Simulation summary

ordered Na0.5Li0.5N3 [C2/m]
functional: r2SCAN+rVV10
E_form: -0.18 eV/atom

PdSeO3 [C2/m]
functional: r2SCAN+rVV10
calculated density: 5.34 g/cc
decomposition energy ΔE_d (compound minus competing phases): 7 meV/atom
cohesive energy: 3.84 eV/atom

K2TcH9 [P-62m]
functional: r²SCAN
E_form: -0.28 eV/atom

ordered Sn0.25Si0.75C [P-43m], -1.2% uniaxial strain along [111]
functional: LDA
low-frequency dielectric constant: 11.4